Simulation summary

G-phase Zr₆Co₇Al₁₆ by r²SCAN => directionally averaged linear thermal expansion coefficient α_L at 100 K 4.0 ppm/K, directionally averaged linear thermal expansion coefficient α_L at 200 K 7.3 ppm/K, directionally averaged linear thermal expansion coefficient α_L at 300 K 8.5 ppm/K, directionally averaged linear thermal expansion coefficient α_L at 400 K 8.9 ppm/K, directionally averaged linear thermal expansion coefficient α_L at 500 K 9.1 ppm/K, directionally averaged linear thermal expansion coefficient α_L at 700 K 9.3 ppm/K